Calculated properties

| compound | symmetry | theory | largest altermagnetic band splitting [eV] | avg. altermagnetic splitting ΔE_avg [eV] | stabilization energy of the best altermagnetic state over the best non-altermagnetic state [meV per magnetic atom] |
|---|---|---|---|---|---|
| MnF₂ | P2₁/c | r²SCAN+U | 0.15 | 0.025 | 0.5 |